Simulation summary

Crystal  Symmetry  Theory  Result
tin lead sulfide SnPbS2  Pmmm  DFT (r2SCAN)  volume of the conventional unit cell 307.5 Å³; number of atoms in the cell 12
calcium hafnium lead oxide CaHfPb2O6  P4mm  SCAN  cell volume 145.8 Å³; number of atoms in the cell 10
sodium magnesium phosphide NaMgP  P63mc  DFT-PBEsol  cell volume 147.7 Å³; number of formula units Z 2
AuCu3-type YIn3  Pm-3m  r2SCAN+rVV10  volume of the conventional unit cell 96.52 Å³; number of atoms in the cell 4